{"formula": "MgAuGaSe₃", "sg": "No. 8", "xc": "PET-MAD-S 1.6 (machine-learned potential)", "unit cell volume [Å³]": 302.4, "number of atoms in the cell": 12}
{"formula": "Zr3Ti2Mn3", "sg": "R3m", "xc": "r²SCAN", "unit cell volume (hexagonal axes) [Å³]": 857.8, "number of formula units Z": 6}
{"formula": "B₂NP", "sg": "No. 187", "xc": "PBE+D3(BJ)", "unit cell volume [Å³]": 52.54, "number of atoms in the cell": 4, "volume per atom [Å³]": 13.14}
{"formula": "CmAt3", "sg": "R-3", "xc": "r2SCAN+rVV10", "unit cell volume (hexagonal axes) [Å³]": 1118, "number of atoms in the cell": 24}
{"formula": "Pb₂PdF₆", "sg": "No. 64", "xc": "r²SCAN", "unit cell volume [Å³]": 585.0, "number of formula units Z": 4}
{"formula": "Mg₂InRu₃Co₆C₃", "sg": "No. 12", "xc": "GGA-PBEsol", "unit cell volume (30 atoms) [Å³]": 343.6}
{"formula": "BaUAu4", "sg": "P6/mmm", "xc": "GGA-PBE", "unit cell volume [Å³]": 155.6, "number of atoms in the cell": 6}
{"formula": "Rb2SiS3", "sg": "C2/m", "xc": "r²SCAN", "unit cell volume [Å³]": 720.7, "number of atoms in the cell": 24, "volume per atom [Å³]": 30.03}
{"formula": "Pd₅Pt₃As₁₆", "sg": "No. 148", "xc": "r2SCAN+rVV10", "unit cell volume (hexagonal axes) [Å³]": 1295, "number of atoms in the cell": 72, "volume per atom [Å³]": 17.99}
{"formula": "claudetite (As₂O₃)", "sg": "No. 14", "xc": "revPBE+D3", "unit cell volume [Å³]": 308.0, "number of formula units Z": 4, "volume per atom [Å³]": 15.40}
{"formula": "Na₂Pt", "sg": "No. 225", "xc": "r²SCAN", "unit cell volume [Å³]": 302.9, "number of atoms in the cell": 12}
{"formula": "δ-HfN", "xc": "GGA-PBE", "unit cell volume (Z = 4) [Å³]": 94.05}
{"formula": "Na2HgSn", "sg": "F-43m", "xc": "GGA-PBEsol", "unit cell volume [Å³]": 374.0, "number of atoms in the cell": 16}
{"formula": "FrAg₂CuS₂", "sg": "No. 12", "xc": "r²SCAN", "unit cell volume [Å³]": 372.5, "number of formula units Z": 2}
{"formula": "AlB₅N₆", "sg": "No. 38", "xc": "GFN1-xTB (tight binding)", "remark": "doubtful: it relaxed to a cell whose proportions differ from the given one's by over 8%", "unit cell volume (24 atoms) [Å³]": 262.7, "volume per atom [Å³]": 10.95}
{"formula": "CdHg₃Te₄", "sg": "No. 25", "xc": "PET-OMat-S (machine-learned potential)", "unit cell volume [Å³]": 295.1, "number of formula units Z": 1}